First-principles data

Co2Sn3 in C2/c, No. 15 | r²SCAN | ω_p: 1.67 eV | Fermi-surface rms average of v_F: 2.51 ×10⁵ m/s | ρ_0λ product: 49.8 ×10⁻¹⁶ Ω m² | smallest principal plasma frequency: 1.18 eV | maximum plasma frequency: 1.98 eV | best-axis ρλ: 39.6 ×10⁻¹⁶ Ω m²
Mn3Sn in Fm-3m, No. 225 | r²SCAN | free-carrier plasma energy without interband screening: 3.21 eV | energy of the lowest-lying plasmon: 14.30 eV | opaque-surface solar absorptance α_sol: 50 % | daylight transmittance of a 10 nm film: 32 % | ⟨ε_2^inter⟩ (800–2500 nm): 26